First-principles data

Compound	Symmetry	Case	Method	Remark	Seebeck coefficient at 600 K (doping 1e+18 per cm³) [μV/K]	Seebeck coefficient at 600 K (doping 1e+19 per cm³) [μV/K]	Seebeck coefficient at 600 K (doping 1e+20 per cm³) [μV/K]	Seebeck coefficient at 600 K (doping 1e+21 per cm³) [μV/K]
Sn2B2O5	P1	holes	r2SCAN + SOC	The holes are so heavy that they may hop rather than move in bands, which the calculation assumes	748	550	350	142
WGe2	I4/mmm, no. 139	p-type transport	r2SCAN + SOC	The undoped crystal's own electrons and holes change the coefficient by 10 μV/K or more up to 10²¹ per cm³ at 300 K, up to 10²¹ at 600 K and up to 10²¹ at 900 K, and the second set's often at heavier doping and lower temperature too. Those values, of which some even have their sign reversed, hang on the overlap, and on giving electrons and holes the same relaxation time. HSE06 gives these bands no gap	-13	-12	-10	8
SrAs	P-62m, no. 189	p-type transport	HSE06 + SOC	-	462	327	157	58
C15b Laves phase SnCu4Mg	-	p-type transport	HSE06 + SOC	-	11	12	12	15
Fe3Mg4Yb4H22	P-43m, no. 215	p-type transport	r2SCAN + SOC	The undoped crystal's own electrons and holes change the coefficient by 10 μV/K or more up to 10²¹ per cm³ at 300 K, up to 10²¹ at 600 K and up to 10²¹ at 900 K, and the second set's often at heavier doping and lower temperature too. Those values, of which some even have their sign reversed, hang on the gap, and on giving electrons and holes the same relaxation time. r2SCAN can close a real gap. HSE06 gives these bands a gap of 1.35 eV; The holes are so heavy that they may hop rather than move in bands, which the calculation assumes	-104	-104	-105	-113
baryte (BaSO4)	-	negative charge carriers (e⁻)	r2SCAN + SOC	-	-497	-302	-132	-76
MgBe2Te3	Cc	electrons	HSE06 + SOC	-	-491	-299	-155	-54
WTa12O33	C2, no. 5	p-type transport	r2SCAN + SOC	The holes are so heavy that they may hop rather than move in bands, which the calculation assumes	724	526	325	94